{"compound": "TiSn2O4", "space_group": "#135", "system": "point defect V_O, Wyckoff site 8g, x = 0.34, y = 0.84, z = 0.25", "method": "HSE", "remark": "further charges may be stable", "transition level above valence band (+2/+1) [eV]": 0.80, "transition level below conduction band (+2/+1) [eV]": 1.15, "transition level above valence band (+1/0) [eV]": 1.30, "transition level below conduction band (+1/0) [eV]": 0.66}
{"compound": "Ba4Nb2O9", "space_group": "P63/m", "system": "Cl on O's site, site 12i at 0.11 0.36 0.61", "method": "DD-RSH-CAM", "transition level above valence band (+1/0) [eV]": 4.79, "transition level below conduction band (+1/0) [eV]": 1.95, "transition level above valence band (0/-1) [eV]": 5.34, "transition level below conduction band (0/-1) [eV]": 1.40}
{"compound": "AgZnVO4", "space_group": "#82", "system": "point defect F_O", "method": "r2SCAN with HSE06 band edges", "transition level above valence band (+1/0) [eV]": 2.58, "transition level above valence band (0/-1) [eV]": 3.57}
{"compound": "Ba2SrAs4", "space_group": "Fdd2", "system": "Te on As's site, site 16b at 0.09 0.33 1.0", "method": "DD-RSH-CAM", "transition level above valence band (+1/0) [eV]": 0.65, "transition level below conduction band (+1/0) [eV]": 0.61, "transition level above valence band (0/-1) [eV]": 0.91, "transition level below conduction band (0/-1) [eV]": 0.35}
{"compound": "zinc-blende GaAs", "space_group": "F-43m", "system": "Si on Ga's site next to Te on As's site", "method": "HSE", "transition level above valence band (+2/0) [eV]": 1.12, "transition level below conduction band (+2/0) [eV]": 0.23}
{"compound": "kesterite Ag2ZnGeS4", "space_group": "I-4", "system": "Sb on Ge's site", "method": "r2SCAN with HSE06 band edges", "transition level above valence band (+1/0) [eV]": 1.24, "transition level below conduction band (+1/0) [eV]": 0.92, "transition level above valence band (0/-1) [eV]": 1.56, "transition level below conduction band (0/-1) [eV]": 0.60}
{"compound": "B-Ta2O5", "space_group": "C2/c", "system": "Na on Ta's site", "method": "DD-RSH-CAM", "transition level above valence band (0/-1) [eV]": 2.27, "transition level below conduction band (0/-1) [eV]": 3.44, "transition level above valence band (-3/-4) [eV]": 2.68, "transition level below conduction band (-3/-4) [eV]": 3.02}
{"compound": "Mg5ZnO6", "space_group": "#12", "system": "point defect Al_Zn", "method": "HSE", "transition level above valence band (+1/0) [eV]": 5.46, "transition level below conduction band (+1/0) [eV]": 0.04}